Compound  Space group  Theory  Remark  Result
FeNb2S6  Cc  r²SCAN+D3(BJ)  -  cell volume (Z = 4) 661.9 Å³
monoclinic Br4 Cl2 Re1 Tl2  C2/m  DFT (PBEsol)  not the ground state  cell volume V (18 atoms) 508.4 Å³; volume per atom 28.25 Å³
rhombohedral zirconium ruthenium nitride ZrRuN$_2$  R$\bar{3}$m  MACE-MPA-0 (machine-learned potential)  -  cell volume V (hexagonal axes) 130.6 Å³; number of formula units Z 3
NbReS2Se2  P-6m2  r²SCAN+D3(BJ)  -  conventional cell volume (6 atoms) 119.3 Å³; volume per atom 19.89 Å³
rhombohedral NaSH (sodium sulfhydrate)  R3m  r²SCAN+rVV10  -  unit cell volume (hexagonal axes, Z = 3) 147.6 Å³
TlBi  Pm-3m  r2SCAN meta-GGA  -  unit cell volume (Z = 1) 61.66 Å³; volume per atom 30.83 Å³
rhombohedral ZrI$_2$ (zirconium(II) iodide)  R3m  rev-vdW-DF2  -  unit cell volume (hexagonal axes, 9 atoms) 274.8 Å³
orthorhombic barium lead oxide BaPb$_2$O$_3$  Immm  DFT-LDA  -  volume of the conventional unit cell (Z = 2) 214.2 Å³